| formula | symmetry | case | method | remark | result |
|---|---|---|---|---|---|
| tetragonal NaMgSb | P4/nmm | - | r2SCAN+SOC | - | σ/τ (undoped, 600 K) 2.3e-05 ×10¹⁸ per Ω m s; σ/τ (undoped, 900 K) 0.0033 ×10¹⁸ per Ω m s |
| Ca3Ga3NbSi2O14 | P321 | - | r²SCAN | - | minimum Si–O interatomic distance 1.60 Å; minimum Ga–O interatomic distance 1.83 Å; minimum Nb–O interatomic distance 1.98 Å; minimum Ca–O interatomic distance 2.35 Å |
| tetragonal YSc3Ag4 | P4/mmm | - | r²SCAN | - | imaginary part of the interband dielectric function at 0.5 eV 80; imaginary part of the interband dielectric function at 0.75 eV 31; imaginary part of the interband dielectric function at 1 eV 12; imaginary part of the interband dielectric function at 1.25 eV 8.2; imaginary part of the interband dielectric function at 1.5 eV 7.4; imaginary part of the interband dielectric function at 2 eV 6.4 |
| β-Al1.25Ga0.75O3/β-Al0.5Ga1.5O3 on β-AlGaO3(010) | - | - | a dielectric-dependent hybrid+SOC | this method failed a lab check: barrier for holes | valence band offset ΔE_v (positive if lower in β-Al0.5Ga1.5O3) -0.141 eV |
| orthorhombic Sc2SnO | Pnma | - | r²SCAN | - | ρλ along the worst axis 61.2 ×10⁻¹⁶ Ω m²; spin polarization P of the electric current -6 % |
| trigonal Hg2ZnSe3 | P3m1 | - | HSE06 | - | theoretical largest spacing between adjacent energy levels near the Fermi level 0.375 eV; theoretical HOMO-LUMO gap 0.375 eV |
| triclinic C18H20N4 | P-1 | - | r2SCAN+rVV10 | - | energy spacing of the two uppermost valence bands 0.12 eV |
| rhombohedral Cr2Se3 | - | - | r²SCAN | - | theoretical electronic band gap 0.0 eV |
| orthorhombic AuIn | Cmcm | - | r²SCAN | - | unscreened plasma energy of the conduction electrons 7.70 eV; minimum unscreened plasma energy over polarizations 7.28 eV; lowest-energy plasmon 11.15 eV; plasmonic quality factor −ε_1/ε_2 at 633 nm 1.0; solar absorptance α_s (opaque) 20 %; luminous transmittance T_lum for a 10 nm thin film 16 % |
| orthorhombic ZnInAlO4 | Cmcm | positive charge carriers (holes) | r2SCAN+SOC | - | thermopower at 900 K for a doping level of 1e+18 cm⁻³ 780 μV K⁻¹; thermopower at 900 K for a doping level of 1e+19 cm⁻³ 582 μV K⁻¹; thermopower at 900 K for a doping level of 1e+20 cm⁻³ 385 μV K⁻¹; thermopower at 900 K for a doping level of 1e+21 cm⁻³ 198 μV K⁻¹ |
| RbYO2 | R-3m | at 600 K | r²SCAN | - | cubic anharmonic force as a percentage of the harmonic force at classical thermal displacements 25; 100 × τ_4ph⁻¹/τ_total⁻¹ for heat-carrying modes 20; percentage contribution of tunneling to thermal conductivity 6 |
| hexagonal Rb3Rh2H9 | P6_3/mmc | - | r²SCAN | - | number of 4p electrons per rubidium atom in filled states 6.0; centre of gravity of the occupied Rb 4p states with respect to the top of the valence band -10.31 eV; number of 4d electrons per rhodium atom in filled states 8.3; centre of gravity of the occupied Rh 4d states with respect to the top of the valence band -1.59 eV; number of 1s electrons per hydrogen atom in filled states 1.2; centre of gravity of the occupied H 1s states with respect to the top of the valence band -2.74 eV |
| InGaP2 (100) (P-4m2) [zincblende (110)] grown on LaRhO3 (001) (Pnma) | - | - | r2SCAN+rVV10 with HSE06 band edges | - | valence band offset ΔE_v (positive if lower in LaRhO3) 0.480 eV; conduction band offset ΔE_c (positive if lower in LaRhO3) 0.114 eV |
| BaAg2 | P6/mmm | - | r²SCAN | - | stiffness coefficient c11 69.2 GPa; stiffness coefficient c12 38.3 GPa; stiffness coefficient c13 24.3 GPa; stiffness coefficient c33 39.9 GPa; stiffness coefficient c44 18.5 GPa |
| tetragonal TmOs2Si2 | I4/mmm | - | r²SCAN | - | σ_abs/V for a small spherical nanoparticle in water at λ = 400–700 nm 19 μm²/μm³; σ_abs/V for a small spherical nanoparticle in water at λ = 700–1350 nm 8.0 μm²/μm³ |
| trigonal Nb4MoCN4 | P3m1 | v_Nb^0 (site 4 of 4), 40 atoms per supercell, pure elements as reference | PBEsol | - | defect formation enthalpy ΔH_f 3.9 eV |
| monoclinic La6IrSe5 | C2/m | - | r2SCAN+rVV10 | - | ω_p 1.61 eV; root-mean-square Fermi velocity 2.24 ×10⁵ m/s; ρλ 45.2 ×10⁻¹⁶ Ω m²; minimum unscreened plasma frequency 1.56 eV; ω_p,max 1.67 eV; product of resistivity and electron mean free path along the most favourable axis 42.3 ×10⁻¹⁶ Ω m² |
| triclinic Y6NiBr10 | P-1 | (001) facet, slab thickness = 8.3 Å | PBEsol | - | theoretical direct gap E_g,dir 0.683 eV |
| hexagonal Pd5In | P-62m | cell parameters taken from Ag5In | r²SCAN | - | product of resistivity and electron mean free path along the c direction 16.77 10⁻¹⁶ Ω m² |
| SrCa2Te3 | Immm | electrons | HSE06+SOC | - | thermopower at 900 K for a doping level of 1e+18 cm⁻³ -620 μV K⁻¹; thermopower at 900 K for a doping level of 1e+19 cm⁻³ -422 μV K⁻¹; thermopower at 900 K for a doping level of 1e+20 cm⁻³ -230 μV K⁻¹; thermopower at 900 K for a doping level of 1e+21 cm⁻³ -80 μV K⁻¹ |
| monoclinic YAl3N4 | Cm | H_i | r2SCAN with HSE06 band edges | further charges may be stable | trap level E_t − E_v (+/-) 2.99 eV; trap depth E_c − E_t (+/-) 0.72 eV |
| Pnma Zr3N4(100) on P63mc ZnO(10-10) | - | - | r2SCAN+rVV10 with HSE06 band edges | - | valence band offset ΔE_v (positive if lower in ZnO) 1.13 eV; conduction band offset ΔE_c (positive if lower in ZnO) 0.564 eV |
| trigonal Li2CeAs2 | P-3m1 | - | r²SCAN | - | formation energy per atom -1.1 eV per atom |
| Sr2AuSb | Fm-3m | - | r2SCAN+rVV10 | - | formation energy per atom -1.1 eV per atom |